Within PBEsol, Nb₆RhNi (Pm3̄) is found to have a ν_H of 0.318, a longitudinal sound velocity v_l (polycrystalline) of 5.952 km s⁻¹, a polycrystalline shear wave velocity of 3.076 km s⁻¹ and a Debye temperature Θ_D from the average sound velocity of 404.4 K. Ni2In (Fd-3m) was studied in PBEsol, where its ν_H equals 0.392, its longitudinal sound velocity v_l (polycrystalline) equals 4.664 km s⁻¹, its polycrystalline shear wave velocity equals 1.967 km s⁻¹ and its Debye temperature Θ_D from the average sound velocity equals 278.5 K. Within r2SCAN, CsPN₂ (Fd3̄m) is found to have a ν_H of 0.194, a longitudinal sound velocity v_l (polycrystalline) of 7.938 km s⁻¹, a polycrystalline shear wave velocity of 4.894 km s⁻¹ and a Debye temperature Θ_D from the average sound velocity of 670.5 K. Gd3C (Immm) was studied in PBEsol, where its ν_H equals 0.257, its longitudinal sound velocity v_l (polycrystalline) equals 3.322 km s⁻¹, its polycrystalline shear wave velocity equals 1.900 km s⁻¹ and its Debye temperature Θ_D from the average sound velocity equals 214.6 K. HfVO₄ (I4₁md) was studied in PBEsol, where its ν_H equals 0.306, its longitudinal sound velocity v_l (polycrystalline) equals 6.970 km s⁻¹, its polycrystalline shear wave velocity equals 3.684 km s⁻¹ and its Debye temperature Θ_D from the average sound velocity equals 550.7 K. Within vdW-DF2, rock salt rubidium chloride (Fm3̄m) is found to have a ν_H of 0.280, a longitudinal sound velocity v_l (polycrystalline) of 3.754 km s⁻¹, a polycrystalline shear wave velocity of 2.075 km s⁻¹ and a Debye temperature Θ_D from the average sound velocity of 208.1 K. When RbCl (Fm-3m) is measured, the Poisson's ratio is 0.3 (polycrystal, 298 K), the longitudinal speed of sound is 3.07 km/s (rock salt, 300 K, Hill average of single-crystal elastic constants, ultrasonic pulse), the transverse speed of sound is 1.62 km/s (B1, polycrystal) and the Debye temperature is 165 K (calorimetric, limit T to 0 K).